| compound | space group | system | functional | remark | result | expt. |
|---|---|---|---|---|---|---|
| rhombohedral cobalt aluminum germanide Co4AlGe3 | R3, No. 146 | - | r2SCAN meta-GGA | - | ħω_p 2.69 eV; RMS Fermi velocity 4.02 ×10⁵ m/s; bulk resistivity × electron mean free path 31.0 ×10⁻¹⁶ Ω m²; min. plasma freq. 2.60 eV; ħω_p (max) 2.87 eV; ρ × λ (best axis) 25.8 ×10⁻¹⁶ Ω m² | - |
| monoclinic scandium silver germanide Sc2Ag3Ge3 | Pm, No. 6 | - | r2SCAN meta-GGA | - | cell volume per atom 18.8 Å³/atom | - |
| Fddd RuAl2(111) on P63/mmc BN(0001) | - | - | r2SCAN+rVV10 | - | work of separation per unit area 0.360 J/m^2; closest atomic contact across the interface 3.08 Å; interface dipole 0.839 eV | - |
| magnesium zirconium antimonide MgZrSb | - | slab model of the (100) surface, slab thickness of about 11 Å, surface indexed in the ordered cell | vdW-DF3-opt2 | - | work function 4.11 eV | - |
| monoclinic mercury cadmium telluride HgCd2Te3(010) | Cc, No. 9 | top layer HgCdTe2, then Cd2Te2, from the bulk band edges | r2SCAN+rVV10 | - | valence band maximum below the vacuum level 5.40 eV | - |
| K2Sb4O11 | C2/m | at 300 K | r2SCAN meta-GGA | - | lattice thermal conductivity 0.97 W/m·K; isotopically pure lattice thermal conductivity 0.97 W/m·K; lattice thermal conductivity κ_L for 100 nm grains 0.95 W/m·K; thermal diffusivity of the lattice 0.48 mm²/s; heat capacity at constant volume (C_v) 2.00 MJ/(m³ K); heat-capacity-weighted relative anharmonic linewidth (% of phonon frequency) 7.2 | - |
| tetragonal ordered Hf0.25Ti0.75Zn | I4/mmm, No. 139 | - | vdW-DF2 | - | electronic DOS in a window of about ±0.4 eV centered on the Fermi energy 0.966 states/eV per atom | - |
| orthorhombic intermetallic RuRh5Al6 | Immm, No. 71 | - | r2SCAN meta-GGA | - | Ru 4d partial density of states at the Fermi level per eV per Ru atom 0.22; Rh 4d partial density of states at the Fermi level per eV per Rh atom 0.19; Al 3p partial density of states at the Fermi level per eV per Al atom 0.070 | - |
| Cu2InAlS4 | I-42m | Mg on In's site, in the growth that favours it most | r2SCAN with HSE06 band edges | - | energy of formation for net charge 0 with the electron chemical potential at the VBM 0.81 eV; energy of formation for net charge -1 with the electron chemical potential at the VBM 0.95 eV | - |
| monoclinic SnRb2SeS2 | C2/m, No. 12 | - | r2SCAN+rVV10 | - | E_form -1.10 eV atom⁻¹ | - |
| tetragonal Zn3SSe2 | I-4m2, No. 119 | - | DFT (PBEsol) | - | lowest Γ-point phonon frequency excluding acoustic modes (imaginary reported as negative) 64.87 cm^-1; κ_l,avg (300 K) 15.95 W/m·K; 300 K lattice thermal conductivity (LTC) transverse to the c axis 16.81 W/m·K; average lattice thermal conductivity of the isotopically pure crystal at 300 K 16.64 W/m·K | - |
| tetragonal CuH2N | P-42_1m, No. 113 | - | DFT-LDA | doubtful: it relaxed to a cell whose proportions differ from the given one's by over 8%; without LO-TO splitting | maximum zone-center phonon frequency (no LO-TO splitting) 3052 cm^-1 | - |
| orthorhombic tantalum ruthenium arsenide TaRuAs | Pnma, No. 62 | - | r2SCAN meta-GGA | - | incompressibility 251 GPa | - |
| SrFeRhSi2 | I-4m2 | - | r2SCAN meta-GGA | - | rhodium electric field gradient (V_zz) -1.92 ×10²¹ V/m²; η_Q(Rh) 0.50; silicon electric field gradient (V_zz) 3.60 ×10²¹ V/m²; η_Q(Si) 0.46 | - |
| tetragonal Ag2BaSiSe4 | I-42m, No. 121 | - | r2SCAN+rVV10 shifted to the HSE06 gap | - | long-wavelength index of refraction 2.55; electronic contribution to the dielectric constant 6.51; real refractive index (589 nm) 2.77; long-wavelength Δn 0.205; optical birefringence at 589 nm 0.255; direct optical absorption onset E_onset at 1 μm⁻¹ 2.52 eV | - |
| TaNb3S8 | R-3m | - | r2SCAN+rVV10 | metallic, and in good metals electrons carry most of the heat | ratio of bulk to shear moduli (K/G) 1.81; longitudinal sound velocity 4.03 km/s; S-wave velocity V_S 2.27 km/s; Debye sound velocity v_D 2.53 km/s; Debye temperature θ_D 278 K; κ_min 0.65 W/m·K | - |
| tetragonal Na2TeO4 (disodium tellurate) | I-42m, No. 121 | - | r2SCAN meta-GGA | - | E_form -1.42 eV atom⁻¹ | Na2TeO4 (phase not stated): formation enthalpy -313 kcal/mol (298 K) |
| orthorhombic UO2Cl2 (uranyl dichloride) | Pnma, No. 62 | N atom occupying an O lattice site (NO), Wyck. 4c, x/a = 0.33, y/b = 0.25, z/c = 0.29 | r2SCAN with HSE06 band edges | further charges may be stable | ZPL (e⁻ capture at q = 0) 2.37 eV; reorganization energy for electron capture by the q = 0 defect 0.43 eV; avg. phonon energy (e⁻ capture at q = 0) 45 meV; Huang–Rhys factor S (lower bound, electron capture, q = 0) 9.6; classical nonradiative multiphonon (NMP) barrier for electron capture in charge state 0 2.20 eV; emission maximum assuming radiative electron capture by a center of charge 0 1.94 eV | - |
| monoclinic potassium nickel titanium sulfide KNiTiS3 | P2_1/m, No. 11 | - | r2SCAN meta-GGA | - | E_form -1.31 eV atom⁻¹ | - |
| monoclinic CaP2N4 | Cc, No. 9 | - | HSE06 hybrid DFT | - | electronic contribution to the dielectric constant 4.01; refractive index n 2.00; birefringence 0.028; reflectance R (hν < E_g) 0.112; electronic polarizability 9.75 Å³ per formula unit | - |
| rhombohedral SrBaSe2O8 | R-3, No. 148 | - | MACE-MPA-0+D3(BJ) (machine-learned potential) | without LO-TO splitting | maximum zone-center phonon frequency (no LO-TO splitting) 843 cm^-1 | - |
| monoclinic PdSeO3 (palladium(II) selenite) | C2/m, No. 12 | - | r2SCAN+rVV10 | - | dE_g/dP -125 meV/GPa; theoretical derivative of the band gap with respect to ln V 3.98 eV; theoretical V(∂E_g^dir/∂V) 3.98 eV; bulk modulus −V(∂P/∂V) 31.7 GPa | - |
| monoclinic C10H2I2O2S2 | P2_1/c, No. 14 | P = 4.5 GPa | HSE12 | doubtful | electron effective mass 1.72 m0 | - |
| triclinic intermetallic Ba4MgAu | P-1, No. 2 | neutral Mg vacancy (VMg), at the Mg-rich extreme | r2SCAN meta-GGA | - | formation energy before relaxation 0.63 eV | - |